Simulation summary

YMg4Cu2 (#65) by r2SCAN => unscreened plasma energy of free electrons 6.33 eV, least unscreened plasma energy over polarisations 5.83 eV, lowest plasmon 11.47 eV, plasmonic quality −ε1/ε2 at 633 nm 0.88, sunlight absorbed by an opaque piece 25 %, daylight through a 10 nm film 29 %
Lu2C3N6 (R-3c), Ca substituting for Lu, 1 in 8 by r2SCAN => net spin moment of the cell 1 μB, largest spin moment on one atom 0.043 μB
Zn2CdPb4STe6 (#8) by PET-MAD-S 1.6 (machine-learned potential) => lowest optical phonon at the zone centre (negative if imaginary) 26.10 cm⁻¹
Ag2BiGeTe4 (#121) by r2SCAN+rVV10 => states at the Fermi level per eV per atom of its element (Ag 4d) 0.018, states at the Fermi level per eV per atom of its element (Bi 6s) 0.025, states at the Fermi level per eV per atom of its element (Bi 6p) 0.98, states at the Fermi level per eV per atom of its element (Ge 4s) 0.14, states at the Fermi level per eV per atom of its element (Ge 4p) 0.23, states at the Fermi level per eV per atom of its element (Te 5s) 0.034